O71.43Ta28.57 glass, Si at the Ta position, mean value for the sites sampled | HSE06 hybrid DFT (remark: this method missed its lab check; a learned potential made the glass; only 3 of 6 sites gave a value) | vertical charge transition level above the VBM, charge 0 to -1: 3.04 eV | vertical trap depth below the conduction band edge for q = 0 → -1: 1.80 eV | vertical charge transition level above the VBM, charge -3 to -2: 2.08 eV | vertical trap depth below the conduction band edge for q = -3 → -2: 2.86 eV
trigonal W2Ti [P-3m1] | r2SCAN meta-GGA | phonon resistivity ρph perpendicular to c at room temperature: 15.35 uOhm cm | phonon-limited electrical resistivity ρc at room temperature: 16.33 uOhm cm | EPC constant λ: 0.455 | 300 K electron mean free path: 5.346 nm